DFT results

[r2SCAN+rVV10] PdGaS3 (No. 58): volume of the unit cell = 410.4 Å³, number of atoms in the cell = 20
[r2SCAN+rVV10] Cs4BeSb2 (No. 166): volume of the unit cell (hexagonal axes) = 1032 Å³, number of atoms in the cell = 21
[PBE] Ru6GeSi (No. 123): volume of the unit cell = 110.5 Å³, number of formula units Z = 1, volume per atom = 13.81 Å³
[r2SCAN] Ca2H3Br (P-3m1): volume of the unit cell (6 atoms) = 89.99 Å³